Computed values

[DFT (r2SCAN)] Sc4RhGa12 [Im-3m]: number of electrons in occupied 3d states per Sc atom = 2.0, mean energy of the filled scandium 3d states measured from the Fermi level = -2.12 eV, number of electrons in occupied 4d states per Rh atom = 8.4, mean energy of the filled rhodium 4d states measured from the Fermi level = -2.98 eV, number of electrons in occupied 4s states per Ga atom = 1.1, mean energy of the filled gallium 4s states measured from the Fermi level = -6.51 eV
[DFT (LDA)] LiAlSe2 (lithium aluminum selenide) [Pna2_1], neutral Al vacancy defect (Vac_Al), 32-atom cell, μ_i = μ_i(pure element) (remark: doubtful: it includes the strain energy of another functional's geometry): formation energy E_f = 5.41 eV